Computed values

r2SCAN meta-GGA gives LiRaH3 (Pm-3m) a unit cell volume of 69.65 Å³ and a number of atoms in the cell of 5.

HSE06 hybrid DFT predicts that Cd3Sn (Pm-3m) has a unit cell volume of 95.29 Å³, a number of atoms in the cell of 4 and a volume per atom of 23.82 Å³.

r2SCAN meta-GGA predicts that GaCuMgBa (R3m) has a volume of the conventional unit cell (hexagonal axes) of 318.5 Å³ and a number of atoms in the cell of 12.

DFT (PBE) gives Zr2CN (P3m1) a volume of the conventional unit cell (12 atoms) of 151.5 Å³ and a volume per atom of 12.62 Å³.

vdW-DF-cx gives Bi2HgTe4 (R-3m) a unit-cell volume (hexagonal axes, Z = 3) of 670.7 Å³.

r2SCAN+rVV10 predicts that YDyS2Br2 (Pmm2) has a cell volume V (Z = 1) of 173.8 Å³.

r2SCAN+rVV10 gives HfSbPS6 (P2_1/c) a volume of the conventional unit cell (36 atoms) of 898.9 Å³.

r2SCAN meta-GGA predicts that Ti2Co2Ni2GaAl (P-4m2) has a unit cell volume of 100.2 Å³ and a number of atoms in the cell of 8.

r2SCAN meta-GGA gives Rh5IrSi4 (C2/m) a volume of the unit cell (Z = 2) of 277.1 Å³.

MACE-MPA-0 (machine-learned potential) predicts that C15 Zn2Mg has a cell volume V of 398.1 Å³, a number of atoms in the cell of 24 and a volume per atom of 16.59 Å³.

r2SCAN+SOC gives Cu2CdSiS4 (I-42m) a unit cell volume (Z = 2) of 305.2 Å³.

DFT (PBEsol) gives GaMoO3 (C2/c) (remark: not the ground state) a unit cell volume of 512.8 Å³, a number of atoms in the cell of 40 and a volume per atom of 12.82 Å³.